At the DFT-r2SCAN level, GdBiO3 (space group R-3) (at 300 K) shows a frequency below which heat is carried (50%) of 38 cm-1 and a frequency below which heat is carried (90%) of 197 cm-1.
At the r²SCAN+U level, MgV5O12 (space group P1) (at 300 K) shows a frequency below which heat is carried (50%) of 58 cm-1 and a frequency below which heat is carried (90%) of 252 cm-1.